{"formula": "SrCo6As2", "sg": "P4/mmm", "xc": "PBEsol+DMFT", "electronic heat capacity coefficient γ [mJ/(mol K²)]": 135.63}
{"formula": "(010) VW₂GeSi₅ surface", "sg": "Fmm2", "case": "t_film = 6.8 Å", "xc": "PBEsol+DMFT", "electronic heat capacity coefficient γ [mJ/(mol K²)]": 15.894}